[r²SCAN] Sr₂CaPt₄Sn₃ (P4̄m2, tetragonal): energy above hull = 57 meV/atom, cohesive energy = 4.70 eV/atom, states at Fermi level = 0.51 per eV per atom, unenhanced Sommerfeld coefficient = 12.0 mJ/(mol K²), density = 9.39 g/cm³, formation energy with spin-orbit coupling = -0.847 eV/atom
[r²SCAN] Y₄AuPSe₂ (P2/m, monoclinic): energy above hull = 69 meV/atom, cohesive energy = 5.25 eV/atom, states at Fermi level = 0.50 per eV per atom, unenhanced Sommerfeld coefficient = 9.36 mJ/(mol K²), density = 6.34 g/cm³, formation energy with spin-orbit coupling = -1.725 eV/atom